Computed values

We ran DFT (r2SCAN) on PdZr2 (space group I4/mcm) and found that its calculated E_gap is 0.00 eV. We ran DFT (r2SCAN) on Y4Fe4Co12B3C (space group P-6m2) and found that its minimum Co–C interatomic distance is 2.00 Å, its minimum Co–B interatomic distance is 2.02 Å, its minimum Fe–Co interatomic distance is 2.43 Å, its minimum Y–Co interatomic distance is 2.88 Å and its minimum Y–Fe interatomic distance is 2.92 Å.